DFT results

Y2Pt4SnGe3 (space group P-4m2) / r2SCAN / bulk modulus K 122 GPa
γ′-Fe4N (space group Pm-3m) / r2SCAN / scattering efficiency of the most intense Raman band 0 ×10⁻⁹ per cm per sr / Raman scattering efficiency integrated over the whole spectrum 0 ×10⁻⁹ per cm per sr
Ba2HfO4 (space group I4/mmm), Al on Hf's site / r²SCAN with HSE06 band edges (remark: further charges may be stable) / no. of unpaired e⁻ (charge 0) 1 / no. of unpaired e⁻ (charge -1) 0.00
Li2CuP2O7 (space group C2/c) / r²SCAN+U / electric field gradient Vzz at Li 0.08 ×10²¹ V/m² / EFG asymmetry (Li) 0.80 / Li quadrupolar coupling constant CQ (absolute value) 0.078 MHz / highest NQR transition frequency for Li 0.043 MHz / electric field gradient Vzz at Cu -12.2 ×10²¹ V/m² / EFG asymmetry (Cu) 0.02
Mg2PtAl (space group P6_3/mmc) / r2SCAN / modulus of elasticity in shear 56.3 GPa / Young's modulus 142 GPa / transverse contraction ratio 0.26 / ρ 6.35 g/cm³ / bulk modulus B 94.2 GPa / universal anisotropic index 0.12
ordered Ge0.75Si0.25O2 (space group P3_221), holes in the valence band / r²SCAN with spin–orbit coupling (remark: The holes are so heavy that they may hop rather than move in bands, which the calculation assumes) / Seebeck coefficient S at T = 300 K and doping concentration 1e+18 cm⁻³ 809 uV/K / Seebeck coefficient S at T = 300 K and doping concentration 1e+19 cm⁻³ 611 uV/K / Seebeck coefficient S at T = 300 K and doping concentration 1e+20 cm⁻³ 412 uV/K / Seebeck coefficient S at T = 300 K and doping concentration 1e+21 cm⁻³ 216 uV/K
P42/mnm TaO2(110) on C2/c Y2SiO5(20-1) / r²SCAN+rVV10 / shortest film–substrate distance 1.98 Å / interface dipole barrier 1.48 eV
huntite-type NdGa3(BO3)4 / r2SCAN / average on-site harmonic force constant for neodymium 231 N/m / average on-site harmonic force constant for gallium 276 N/m / average on-site harmonic force constant for boron 622 N/m / average on-site harmonic force constant for oxygen 353 N/m
Li3As (space group Pm-3n) / PET-OMAD-S+D3(BJ) (machine-learned potential) / isotropic average of the lattice thermal conductivity tensor at 300 K 12.08 W/(m K) / isotopically pure lattice thermal conductivity κ_pure at 300 K, averaged over x, y and z 12.84 W/(m K)
PdPtZn2 (space group P4/mmm) / r2SCAN / lightness (L*) 80 / a* (CIELAB colour) 0.00 / CIELAB b* (+ yellow, − blue) 7 / metric chroma C*ab 7
MgIrIn (space group P4_2/mmc) / r2SCAN / N(EF) with SOC 0.33 per eV per atom
PtGa2I4Cl4 (space group C2/m) / r²SCAN+rVV10 / electric field gradient Vzz at Ga 7.64 ×10²¹ V/m² / EFG asymmetry (Ga) 0.52 / Ga quadrupolar coupling constant CQ (absolute value) 31.6 MHz / highest NQR transition frequency for Ga 16.5 MHz / electric field gradient Vzz at I -62.8 ×10²¹ V/m² / EFG asymmetry (I) 0.41
La2Ti3O9 (space group C2/m) / r2SCAN / modulus of elasticity in shear 96.7 GPa / Young's modulus 250 GPa / transverse contraction ratio 0.29 / ρ 5.37 g/cm³ / bulk modulus B 201 GPa / universal anisotropic index 0.07
ZrZn2Ga (space group I4/mmm), on the lattice of ZrAu2Ga / r2SCAN / in-plane ρ0 × λ (⊥ c) 13.04 10⁻¹⁶ Ω m² / bulk resistivity × MFP, c direction 9.394 10⁻¹⁶ Ω m²
rhombohedral Ca3SiO5, N at the O position, site 9b at 0.12 0.88 0.46, in the growth that favours it most / r²SCAN with HSE06 band edges (remark: The perfect crystal gains by a distortion that a defect or a carrier set off in another calculation, so it is probably unstable at 0 K, and these numbers are for the undistorted form) / formation energy with the Fermi level at midgap 1.43 eV
Ca4AsTe2Br (space group P2/m) / HSE06 / computed minimum direct band gap 1.63 eV / computed SOC-corrected band gap 1.48 eV / computed Eg^dir (with SOC) 1.48 eV
YSc5Ag4 (space group P4/mmm) / r2SCAN / width of the hyperbolic frequency range 0.00 eV / mean interband ε″ (800–2500 nm) 29
Ca2YScS4 (space group P2/m) / r2SCAN / abs. cross section per particle volume (small sphere in water, 400–700 nm) 18 μm²/μm³ / abs. cross section per particle volume (small sphere in water, 700–1350 nm) 29 μm²/μm³
LiUAsN (space group P4/nmm) / r2SCAN / formation enthalpy -1.27 eV per atom
Hf2RuCu (space group Fm-3m), -0.8% uniaxial strain along [110] / PBEsol / mean density of states in a window of roughly ±0.2 eV centred on EF 0.731 states/eV per atom / mean Fermi velocity ⟨vF⟩ 3.806 10⁵ m/s / energy relative to the unstrained structure 0.441 meV per atom / applied uniaxial stress (σ > 0 for tension) -1.078 GPa
ScAgLiAl (space group F-43m) / r2SCAN / mean density of states in a window of roughly ±0.2 eV centred on EF 0.112 states/eV per atom / shear modulus (VRH average) 54.12 GPa / E_Hill 132.8 GPa / stiffness matrix element C11 120.8 GPa / stiffness matrix element C12 61.12 GPa / stiffness matrix element C44 80.58 GPa
MgCd2HgSTe3 (space group Pm), on the lattice of MgZn2HgSTe3 / PBEsol / computed energy gap 0.21 eV
Ti2FeRh9 (space group P4/mmm) / r²SCAN with spin–orbit coupling / magnetocrystalline anisotropy constant -0.34 MJ/m³ / magnetocrystalline anisotropy energy -0.36 meV per magnetic atom / net spin magnetization 0.23 T
C9H10N3O9Sm (space group P-1) / r²SCAN+rVV10 / second-order elastic constant C45 3.9 GPa / second-order elastic constant C46 -0.2 GPa / second-order elastic constant C56 0.6 GPa
Ca2MnO4 (space group I4/mmm), (101) surface, ending in half a plane of O over Ca / r²SCAN+U / outward relaxation of surface O atoms relative to the slab center 0.02 Å
La2In2Ga (space group C2/m) / r2SCAN / abs. cross section per particle volume (small sphere in water, 400–700 nm) 17 μm²/μm³ / abs. cross section per particle volume (small sphere in water, 700–1350 nm) 5.9 μm²/μm³
BeZnSn2As4 (space group I-42m) / r²SCAN with spin–orbit coupling / SOC-corrected r2SCAN band gap 0.37 eV
BaCaSiS4 (space group P2_1/m) / r²SCAN+rVV10 / Ca quadrupolar coupling constant CQ (absolute value) 1.81 MHz / highest NQR transition frequency for Ca 0.368 MHz / electric field gradient Vzz at Si -0.59 ×10²¹ V/m² / EFG asymmetry (Si) 0.77
SbS2 (space group C2/m), CB electrons / r²SCAN with spin–orbit coupling / Seebeck coefficient S at T = 600 K and doping concentration 1e+18 cm⁻³ -601 uV/K / Seebeck coefficient S at T = 600 K and doping concentration 1e+19 cm⁻³ -402 uV/K / Seebeck coefficient S at T = 600 K and doping concentration 1e+20 cm⁻³ -206 uV/K / Seebeck coefficient S at T = 600 K and doping concentration 1e+21 cm⁻³ -64 uV/K
Ag2BeSiSe4 (space group I-4), Se antisite on the Si site / r²SCAN with HSE06 band edges (remark: further charges may be stable) / PL FWHM (300 K, hole capture, initial charge -1) 0.45 eV
CuZnBr4 (space group I-4) / r²SCAN+rVV10 / energy above hull (E_hull) 57 meV per atom / atomisation energy per atom 2.62 eV per atom / ρ 4.36 g/cm³
MgMoN2 (space group P63/mmc), Mg migration by the vacancy mechanism, charge: 2, path: the easiest / HSE06 on a learned potential's paths / diffusion energy barrier 2.07 eV